Simulation summary

r2SCAN+rVV10 with HSE06 band edges predicts that Mg_Ga in CuAu-ordered GaSb0.5As0.5 (space group P-4m2) (at the chemical potential limit most favorable to the defect) (remark: further charges may be stable) has a formation energy with Fermi level in mid gap of 0.55 eV.